r2SCAN+U predicts that calcium orthovanadate (No. 166) has a volume of the unit cell (hexagonal axes) of 541.3 Å³, a number of atoms in the cell of 39 and a volume per atom of 13.88 Å³.
DFT (PBEsol) predicts that Ga₃BN₂P₂ (No. 6) has a unit cell volume of 112.6 Å³ and a number of atoms in the cell of 8.